First-principles data

Nb2Ir2Au (P4/mbm)
functional: DFT (r2SCAN)
DOS(EF): 0.63 per eV per atom

potassium hexaiodotechnetate(IV) (P21/c)
functional: r²SCAN+rVV10
modulus of the technetium nuclear quadrupole coupling e²Qq/h: 1.84 MHz
highest ν_NQR(Tc): 0.301 MHz

Sr2MgCu4Si3 (P-4m2)
functional: DFT (r2SCAN)
unscreened Drude plasma frequency ħω_p: 4.71 eV
lowest bare plasma energy over all polarisations: 4.54 eV
lowest plasmon frequency: 13.67 eV
−Re(ε)/Im(ε) at a wavelength of 633 nm: 0.51
solar absorptance of an opaque sample: 41 %
daylight transmission at 10 nm thickness: 43 %

CaTiO3 (P4/mbm)
functional: DFT-PBEsol
theoretical band-gap energy: 1.89 eV
observed: CaTiO3 (Pnma): band gap 3.4 eV (n-type)

BiIn2Cu2Co2Sb (P1), P1 ordering, 67% unlike pairs
functional: DFT (r2SCAN)
formation energy: 0.20 eV atom⁻¹

hexagonal GaN(10-10) covered by cubic ZrN(100)
functional: r²SCAN+rVV10
minimum interfacial distance: 2.12 Å
interfacial dipole: -2.62 eV

Zn4As2P (Fd-3m)
functional: DFT (r2SCAN)
ħω_p: 3.10 eV
r.m.s. Fermi speed: 4.36 ×10⁵ m/s
figure of merit ρ0λ: 24.3 ×10⁻¹⁶ Ω m²

Ir7Sc3Si4 (C2/m)
functional: DFT (r2SCAN)
average Bader volume per Sc atom: 10.1 Å³
average Bader volume per Ir atom: 20.6 Å³
average Bader volume per Si atom: 9.7 Å³

BiRhTe (P213)
functional: DFT (r2SCAN)
theoretical band-gap energy: 0.25 eV

zinc oxide (P63mc), copper on the zinc site, growth environment in which the defect forms most readily, lattice site 2b (1/3, 2/3, 0.83)
functional: r²SCAN with HSE06 band edges
formation energy ΔEf with the Fermi level at the center of the bandgap: 0.82 eV

C4H8Li2O8 (P-1), vacancy on the carbon sublattice, 2i site, fractional coordinates 0.38, 0.84, 0.17, in equilibrium with the competing phases the host would decompose into
functional: r²SCAN+rVV10 with HSE06 band edges
remark: further charges may be stable
formation energy at the VBM for charge state +2: -2.90 eV
formation energy at the VBM for charge state 0: 0.42 eV
formation energy at the VBM for charge state -1: 5.39 eV
formation energy at the VBM for charge state -2: 10.47 eV

InGd3O6 (R-3)
functional: DFT (r2SCAN)
average self-force constant of Gd: 239 N/m
average self-force constant of In: 258 N/m
average self-force constant of O: 155 N/m

RbNaAl2Si2 (P4mm)
functional: DFT (r2SCAN)
absorptive part of the interband relative permittivity at 0.5 eV: 0.56
absorptive part of the interband relative permittivity at 0.75 eV: 3.2
absorptive part of the interband relative permittivity at 1 eV: 1.9
absorptive part of the interband relative permittivity at 1.25 eV: 1.8
absorptive part of the interband relative permittivity at 1.5 eV: 2.8
absorptive part of the interband relative permittivity at 2 eV: 10

Ga2SeS (R3m)
functional: DFT (r2SCAN)
cell volume per atom: 24.1 Å3/atom

Ga2Sc5Ge2 (Cmce)
functional: DFT (r2SCAN)
Sc-3d N(EF) per eV per Sc atom: 0.49
Ga-4s N(EF) per eV per Ga atom: 0.008
Ga-4p N(EF) per eV per Ga atom: 0.34
Ge-4s N(EF) per eV per Ge atom: 0.007
Ge-4p N(EF) per eV per Ge atom: 0.38

Zn11PdBa (C2/m)
functional: DFT (r2SCAN)
unscreened Drude plasma frequency ħω_p: 5.21 eV
lowest bare plasma energy over all polarisations: 4.46 eV
lowest plasmon frequency: 11.43 eV
−Re(ε)/Im(ε) at a wavelength of 633 nm: 0.55
solar absorptance of an opaque sample: 26 %
daylight transmission at 10 nm thickness: 18 %